When Na2Rh2GeSe6 (space group C2/m) is calculated with r²SCAN, the calculated E_gap is 1.4 eV.
When KRbLaYTe3S (space group Pm) is calculated with LDA, the calculated E_gap is 1.2 eV.